Ta2La3N6 (space group I4/mmm), N 1s core level, reference: TiN, in space group 225; r2SCAN meta-GGA; core-electron binding energy (CEBE) measured from the Fermi level: 396.47 eV; shift in binding energy: -0.70 eV; core-level binding energy shift due to initial-state effects: -0.72 eV; final-state part of the XPS binding energy shift: 0.02 eV
Ti3Te4 (space group C2/m), Ti 2p core level, reference: titanium, in space group 194; r2SCAN meta-GGA; core-electron binding energy (CEBE) measured from the Fermi level: 453.16 eV; shift in binding energy: -0.64 eV; core-level binding energy shift due to initial-state effects: 0.40 eV; final-state part of the XPS binding energy shift: -1.04 eV
GaPdMgSc (space group F-43m), Mg 2p core level, reference: magnesium, in space group 194; r2SCAN meta-GGA; core-electron binding energy (CEBE) measured from the Fermi level: 49.03 eV; shift in binding energy: -0.47 eV; core-level binding energy shift due to initial-state effects: -0.82 eV; final-state part of the XPS binding energy shift: 0.35 eV
Y3Ir2Ge3 (space group Cmcm), Ge 3d core level, reference: germanium, in space group 227; r2SCAN meta-GGA; core-electron binding energy (CEBE) measured from the Fermi level: 28.49 eV; shift in binding energy: -0.87 eV; core-level binding energy shift due to initial-state effects: -0.57 eV; final-state part of the XPS binding energy shift: -0.29 eV
W7Mo (space group Im-3m), Mo 3d5/2 core level; HSE06 hybrid DFT; core-electron binding energy (CEBE) measured from the Fermi level: 226.97 eV
Al9Ca2Ba (space group R-3m), Ca 2p3/2 core level; HSE06 hybrid DFT; core-electron binding energy (CEBE) measured from the Fermi level: 344.73 eV
W7Ti (space group Im-3m), W 4f core level, reference: tungsten, in space group 229; r2SCAN meta-GGA; core-electron binding energy (CEBE) measured from the Fermi level: 30.83 eV; shift in binding energy: -0.57 eV; core-level binding energy shift due to initial-state effects: -0.54 eV; final-state part of the XPS binding energy shift: -0.03 eV
YPd2Sb (space group Fm-3m), Y 3d5/2 core level; HSE06 hybrid DFT; core-electron binding energy (CEBE) measured from the Fermi level: 155.56 eV